Calculations on Te in P3121 with DFT (r2SCAN) yield a conventional cell volume (3 atoms) of 107.1 Å³ and a volume per atom of 35.69 Å³.

Calculations on Ti10TaNb intermetallic in C2/m with DFT (PBEsol) (remark: doubtful: it relaxed to a cell whose proportions differ from the given one's by over 8%) yield a conventional cell volume of 404.0 Å³ and a number of atoms in the cell of 24.

With DFT (r2SCAN), we obtain for Ruddlesden-Popper BaGd2Mn2O7 in P42/mnm a conventional cell volume (48 atoms) of 612.0 Å³.

Calculations on gallium tin selenide (Ga4SnSe7) in Pc with PBE0 yield a conventional cell volume of 657.1 Å³, a number of atoms in the cell of 24 and a volume per atom of 27.38 Å³.

Calculations on Co2NiZn in P4/mmm with DFT (PBEsol) yield a conventional cell volume (4 atoms) of 43.91 Å³.

Calculations on titanium antimonide (TiSb2) in I4/mcm with DFT (r2SCAN) yield a conventional cell volume of 260.2 Å³ and a number of atoms in the cell of 12.

With DFT (r2SCAN), we obtain for vanadium ruthenium phosphide (V3RuP4) in Pmna a conventional cell volume (Z = 2) of 213.8 Å³.

Calculations on molybdenum nitride (Mo3N2) in R-3c with PET-OMat-S (machine-learned potential) yield a conventional cell volume (hexagonal axes) of 342.8 Å³ and a number of formula units Z of 6.

With MS2, we obtain for sodium bismuth hydride (Na2BiH) in I4mm a conventional cell volume of 215.3 Å³ and a number of formula units Z of 2.

With r2SCAN+rVV10, we obtain for Fe7Ga intermetallic in I4/mmm a conventional cell volume (Z = 2) of 188.1 Å³.

With optB88-vdW, we obtain for cadmium iodide (CdI2) in R-3m a conventional cell volume (hexagonal axes, 18 atoms) of 677.1 Å³ and a volume per atom of 37.61 Å³.

With DFT (LDA), we obtain for Ge4SSe3 in Pm a conventional cell volume of 169.1 Å³, a number of formula units Z of 1 and a volume per atom of 21.13 Å³.

Calculations on ScInGa2O6 in P-3m1 with DFT (PBEsol) yield a conventional cell volume (Z = 1) of 114.4 Å³ and a volume per atom of 11.44 Å³.

With SevenNet-l3i5 (machine-learned potential), we obtain for BaMoSbO6 in P312 a conventional cell volume (9 atoms) of 146.3 Å³.

With DFT (PBEsol), we obtain for ZB GaAs a conventional cell volume (8 atoms) of 181.7 Å³ and a volume per atom of 22.72 Å³.

Calculations on RbMgScF6 in F-43m with DFT (r2SCAN) yield a conventional cell volume (36 atoms) of 526.3 Å³.

Calculations on TaNbCo4 intermetallic in P-6m2 with PET-OMat-S (machine-learned potential) yield a conventional cell volume of 151.8 Å³, a number of formula units Z of 2 and a volume per atom of 12.65 Å³.

Calculations on yttrium manganese germanide (YMn6Ge6) in P6/mmm with DFT (PBE) yield a conventional cell volume (13 atoms) of 189.0 Å³.

Calculations on KBiGeS3 in P21/m with r2SCAN+rVV10 yield a conventional cell volume of 327.1 Å³ and a number of formula units Z of 2.

Calculations on Ca3Ir8Ge4As4 in P4/mmm with DFT (PBEsol) yield a conventional cell volume (Z = 1) of 354.2 Å³.

Calculations on TaWS2Se2 in P3m1 with r2SCAN+D3(BJ) yield a conventional cell volume of 119.9 Å³ and a number of atoms in the cell of 6.

Calculations on cadmium arsenide (CdAs2) in I4122 with DFT (PBEsol) yield a conventional cell volume of 295.9 Å³, a number of formula units Z of 4 and a volume per atom of 24.66 Å³.

Calculations on indium gallium aluminum arsenide (In2GaAl2As5) in R3m with DFT (PBEsol) yield a conventional cell volume (hexagonal axes, 30 atoms) of 746.0 Å³.

With AM05, we obtain for tetragonal ZrO2 a conventional cell volume of 66.87 Å³ and a number of formula units Z of 2.